Computed values

1. NaV2Se3S (space group Pm): HSE calculated least direct gap 0.40 eV
2. arsenic triselenide (As2Se3) (space group P-3m1): HSE calculated least direct gap 0.89 eV, calculated band gap with spin-orbit coupling 0.82 eV; vs experimental value: As2Se3 (amorphous): optical gap = 1.73 eV (optical absorption and reflectivity); As2Se3 (phase not stated): smallest direct gap = 2.2 eV (single crystal, optical absorption and photoconduction)
3. Na2Ca2OsO6 (space group C2/m): r²SCAN calculated least direct gap 0.41 eV, calculated band gap with spin-orbit coupling 0.33 eV
4. BiGaO3 (space group Cm): HSE calculated least direct gap 4.08 eV, calculated band gap with spin-orbit coupling 3.04 eV, calculated least direct gap with spin-orbit coupling 3.75 eV
5. Ba8SrAu4ZrO16 (space group P1): HSE calculated least direct gap 3.00 eV
6. K2SrNpBr8 (space group P2/m): HSE calculated least direct gap 2.42 eV
7. Ca2RuSbO6 (space group P2_1/c): HSE calculated least direct gap 2.26 eV
8. K3BiNp2Se6 (space group C2/m): HSE calculated least direct gap 2.50 eV
9. Ga2SeO6 (space group P4_2/mnm): HSE calculated least direct gap 2.35 eV, calculated band gap with spin-orbit coupling 2.35 eV
10. SmLuS3 (space group Cmcm): HSE (remark: 4f levels left out) calculated least direct gap 1.96 eV
11. Cu3NiO(PO4)2 (space group P2_1/c): HSE calculated least direct gap 3.62 eV
12. AgInSnSe4 (space group I-4): HSE calculated least direct gap 1.56 eV
13. Sr4AsBr5 (space group C2/m): HSE calculated least direct gap 2.63 eV, calculated band gap with spin-orbit coupling 2.60 eV
14. Rb2NaPuBr5 (space group Cmc2_1): r2SCAN+U calculated least direct gap 0.51 eV, calculated band gap with spin-orbit coupling 0.15 eV
15. Ca3Gd4O9 (space group R3): r²SCAN calculated least direct gap 3.89 eV
16. ε-Bi2O3 (space group Pccn): GW (G0W0@r2SCAN) calculated least direct gap 3.63 eV, quasiparticle weight at valence top 0.76, quasiparticle weight at conduction bottom 0.81, calculated band gap with spin-orbit coupling 3.54 eV, calculated least direct gap with spin-orbit coupling 3.54 eV; vs experimental value: Bi2O3 (phase not stated): band gap = 2.8 eV (n-type electrode); Bi2O3 (β, tetragonal, P-421c): band gap = 2.58 eV